Simulation summary

Sc3Ni4Ge2Si2 (Immm) | DFT-r2SCAN | mean linear thermal expansion at 300 K in the full quasi-harmonic approximation by r2SCAN 11.4 10⁻⁶/K | share of the positive part of the expansion at 300 K that modes with a negative Grüneisen parameter cancel, by r2SCAN 0.00 % | mismatch between 21 × 10⁻⁶/K and the mean linear thermal expansion at 300 K by r2SCAN 10.2 10⁻⁶/K
ScCsH₂P₂O₈ (P2₁/c), +3% strain applied along the [100] axis | DFT-PBEsol (remark: doubtful) | hole mass (harmonic mean over directions) 3.172 m_e